At the rev-vdW-DF2 level, alpha-cuprous aluminum chloride shows a conventional cell volume of 286.1 Å³, a number of atoms in the cell of 12 and a volume per atom of 23.84 Å³.
According to PBE+D3(BJ), trigonal ScInTe3 (space group P3m1, no. 156) has a conventional cell volume (Z = 1) of 167.7 Å³.
At the DFT-r2SCAN level, monoclinic Na2ScPaSe4 (space group P2/m, no. 10) shows a conventional cell volume (8 atoms) of 197.0 Å³.
At the DFT-r2SCAN level, hexagonal BaZnBe2O4 (space group P-62c, no. 190) shows a conventional cell volume of 193.0 Å³ and a number of formula units Z of 2.
According to DFT-r2SCAN, monoclinic La2TiVO6 (space group P2_1/c, no. 14) has a conventional cell volume (Z = 2) of 245.6 Å³.
At the DFT-r2SCAN level, tetragonal YLu2Cu3 (space group P4/mmm, no. 123) shows a conventional cell volume (6 atoms) of 117.8 Å³.
At the DFT-r2SCAN level, Li2Np3PuS6 (space group C2/m) shows a conventional cell volume of 532.6 Å³ and a number of formula units Z of 2.
At the DFT-HSE06 level, trigonal Ta3NbVN5 (space group P3m1, no. 156) shows a conventional cell volume (Z = 1) of 102.4 Å³.
According to DFT-PBE, orthorhombic perovskite sodium zinc fluoride has a conventional cell volume of 244.8 Å³ and a number of formula units Z of 4.
According to DFT-PBEsol, orthorhombic ZrFeSi (space group Pnma, no. 62) has a conventional cell volume (12 atoms) of 173.4 Å³.
According to PET-MAD-S 1.6+D3(BJ) (machine-learned potential), trigonal tellurium (space group P3_121, no. 152) has a conventional cell volume (3 atoms) of 104.6 Å³.
According to r2SCAN+rVV10, Sb2Te3 (space group P-3m1) has a conventional cell volume (Z = 1) of 166.9 Å³.
According to DFT-r2SCAN, tetragonal Sc4In2O (space group I4/mmm, no. 139) has a conventional cell volume of 286.4 Å³, a number of atoms in the cell of 14 and a volume per atom of 20.46 Å³.
According to DFT-r2SCAN, Sr2MnCu3Ge4 (space group P-4m2) has a conventional cell volume (10 atoms) of 188.9 Å³.
At the PET-OMAD-S (machine-learned potential) level, Zr2Ti3N5 (space group C2/m) shows a conventional cell volume (20 atoms) of 206.5 Å³.
At the DFT-r2SCAN level, tetragonal Lu3Zr4Pd4 (space group I4/mmm, no. 139) shows a conventional cell volume of 462.4 Å³ and a number of formula units Z of 2.